r²SCAN run on (001)-oriented Pt₂HfSi surface (space group Cmcm, orthorhombic), top layer Pt, then Pt and, on the other side, top layer HfSi, then Pt finished: mean surface energy γ = 2.28 J/m², average isotropic surface stress (positive = tensile) = 1.4 N/m
r²SCAN run on Er2NiAs2 (space group P63/mmc), (10-10) surface, ending in As (out of Er2As) over 2 Er (out of Er2As) and Ni2As2 finished: mean surface energy γ = 1.37 J/m², average isotropic surface stress (positive = tensile) = 0.8 N/m